Simulation summary

[DFT-r2SCAN] Sr3O2 in #123: conventional cell volume = 1925 Å³, number of atoms in the cell = 75
[DFT-PBEsol] MnScLi2Se4 in #10: unit cell volume = 151.4 Å³, number of atoms in the cell = 8